| Compound | Symmetry | Method | Cell volume V (Z = 1) [Å³] |
|---|---|---|---|
| RhPdZnAl | P4mm | rVV10 | 57.17 |